First-principles data

compound	symmetry	theory	remark	enthalpy of mixing ΔH_mix from the R-3m end members Y₂InN and Y₂CrN [meV/atom]
Cr₂InN₃Y₆	C2/m	LDA	not the ground state; doubtful: it includes the strain energy of another functional's geometry	-4.867